r2SCAN gives NaYS2 [R-3m] (300 K) a grain-interior phonon thermal conductivity parallel to a at 100 nm grain size of 4.7 W/mK, an intragranular κ_lat along the b axis (grain size 100 nm) of 4.7 W/mK and a lattice contribution to the thermal conductivity along c within one grain of size 100 nm of 1.5 W/mK.

r2SCAN predicts that Mg on Si's site next to S on O's site in alpha-quartz SiO2 [P3221] has a binding energy of the complex for Mg_Si^- + S_O^0 -> (Mg_Si–S_O)^- (positive if bound) of 1.86 eV and a binding energy of the complex for Mg_Si^2- + S_O^0 -> (Mg_Si–S_O)^2- (positive if bound) of 0.70 eV.

HSE06 gives LaGeBO5 [P3_1] a calculated Eg (direct) of 6.10 eV and a calculated band-gap energy (incl. SOC) of 6.09 eV.

r²SCAN + SOC gives KGe2N3 [Cmc2_1] a spin splitting ΔEVB of 0.00 meV and a magnitude of the conduction-band spin splitting of 0.00 meV.

r²SCAN shifted to the HSE06 gap gives BaAgSF [P4/nmm] an ordinary index no at 589 nm (E ⊥ c) of 2.33 and an index of refraction along c at a wavelength of 589 nm of 2.27.

r2SCAN predicts that Ag2ZnSn [P4/mmm] (remark: elastically unstable) has a mass density of 8.79 g/cm3.

r2SCAN gives Pt [R-3m] an average imaginary part of the interband relative permittivity (800–2500 nm) of 60.

HSE06 with r²SCAN's spin-orbit shift predicts that a germanium monohydride/PtSTe heterobilayer has a calculated bandgap of PtSTe of 1.230 eV and a calculated bandgap of GeH of 1.952 eV.

Boltzmann equation in the hybrid HSE06 gives MgBeGe2As4 [I-42m] a relative weight of the Wigner coherence term in κ_lat at 300 K (BTE with the HSE06 hybrid functional) of 0.00 %, a HSE06 Boltzmann-transport lattice thermal conductivity anisotropy (highest/lowest direction) at 300 K of 1.25, a lowest principal lattice thermal conductivity (LTC) at 300 K from an HSE06 phonon BTE calculation of 21.67 W/mK, a mean ratio of phonon linewidth to phonon frequency at 300 K from the Boltzmann equation with HSE06 force constants of 0.50 % and a Tr(κph)/3 at 300 K at the HSE06 level of 25.23 W/mK.

r²SCAN+rVV10 shifted to the HSE06 gap gives C12H18NiO4 [P-1] a direct optical absorption onset E_onset at 1 μm⁻¹ of 4.05 eV, a calculated excess of the optical onset over the energy gap of 0.40 eV, a direct optical absorption onset E_onset at 10 μm⁻¹ of 4.54 eV, a direct optical absorption coefficient α at λ = 589 nm of 0.00 per μm and an ideal solar conversion efficiency of a 0.5 micron thick PV cell without phonon-assisted absorption of 0.0 %.

r²SCAN+rVV10 gives TaO2(NO3) [Cmce] an E_form of -1.6 eV/atom.

r2SCAN gives a disordered solid solution of Zr0.5Ti1.5S [Pnnm] an E_form of -1.2 eV/atom.

r²SCAN+rVV10 predicts that an orthorhombic nickel ferrite (100) [spinel (110)]/tetragonal PZT 50/50 (100) [perovskite (110)] stack has a shortest film–substrate distance of 1.87 Å.

r²SCAN with HSE06 band edges predicts that a strontium antisite on the zirconium site (SrZr) in Sr2Zr3O8 [C2/m] (4h position, fractional coordinates 0, 0.26, 0.5) has an unpaired electron count at charge +3 of 1, an unpaired electron count at charge +2 of 0.00, an unpaired electron count at charge -1 of 1 and an unpaired electron count at charge -2 of 0.00.

r2SCAN predicts that MgZrPt2Bi2 [I-42d] has a first moment of the normalized magnesium partial phonon density of states of 198 cm^-1, a first moment of the normalized zirconium partial phonon density of states of 173 cm^-1, a first moment of the normalized platinum partial phonon density of states of 103 cm^-1 and a first moment of the normalized bismuth partial phonon density of states of 104 cm^-1.

r2SCAN predicts that Sc2IrAgGa4 [Amm2] has an E_form of -0.6 eV/atom.